{"formula": "tetragonal SrAuSi₃", "sg": "#107", "xc": "LAK", "cell volume (Z = 2) [Å³]": 196.0, "volume per atom [Å³]": 19.60}
{"formula": "stishovite (SiO2)", "sg": "P42/mnm", "xc": "r²SCAN", "unit cell volume [Å³]": 46.74, "number of formula units Z": 2}
{"formula": "tetragonal Ge₅SiN₈", "sg": "#82", "xc": "GGA-PBEsol", "unit cell volume [Å³]": 307.6, "number of formula units Z": 2}
{"formula": "BiFeO3", "sg": "Pm-3m", "xc": "MACE-MPA-0 (machine-learned potential)", "unit cell volume [Å³]": 61.34, "number of formula units Z": 1, "volume per atom [Å³]": 12.27}
{"formula": "trigonal PdPtSe₂", "sg": "#164", "xc": "r²SCAN", "conventional cell volume [Å³]": 74.63, "number of formula units Z": 1, "volume per atom [Å³]": 18.66}
{"formula": "In2Te3", "sg": "P63mc", "xc": "optB86b-vdW", "volume of the unit cell [Å³]": 308.9, "number of formula units Z": 2, "volume per atom [Å³]": 30.89}
{"formula": "tetragonal Zr₂GeAs₃", "sg": "#115", "xc": "PET-MAD-S 1.6 (machine-learned potential)", "volume of the unit cell (6 atoms) [Å³]": 115.1, "volume per atom [Å³]": 19.18}
{"formula": "rock salt TiN", "xc": "MS2", "cell volume [Å³]": 75.36, "number of formula units Z": 4}
{"formula": "monoclinic BaCa₃Sn₂Sb₄", "sg": "#5", "xc": "GGA-PBEsol", "unit cell volume (20 atoms) [Å³]": 602.3, "volume per atom [Å³]": 30.11}
{"formula": "orthorhombic CuGe₂Bi₃", "sg": "#44", "xc": "DFT-LDA", "unit cell volume [Å³]": 363.3, "number of formula units Z": 2}
{"formula": "α-cristobalite GeO₂", "xc": "MACE-MPA-0+D3(BJ) (machine-learned potential)", "unit-cell volume [Å³]": 178.9, "number of formula units Z": 4}
{"formula": "trigonal Sc₂NiPt₃Ga₂", "sg": "#156", "xc": "r²SCAN", "unit-cell volume [Å³]": 131.3, "number of atoms in the cell": 8}
{"formula": "orthorhombic CaLa₂AgAl₃Ge₂", "sg": "#38", "xc": "AM05", "unit cell volume [Å³]": 395.2, "number of formula units Z": 2}
{"formula": "Ba2SrCu3As3", "sg": "R32", "xc": "GGA-PBEsol", "cell volume (hexagonal axes) [Å³]": 630.9, "number of atoms in the cell": 27}
{"formula": "Co2NiCu3", "sg": "P-3m1", "xc": "MACE-MPA-0 (machine-learned potential)", "unit-cell volume (Z = 1) [Å³]": 68.34}
{"formula": "tetragonal W₂GaP", "sg": "#99", "xc": "r²SCAN+rVV10", "volume of the conventional unit cell (4 atoms) [Å³]": 57.76}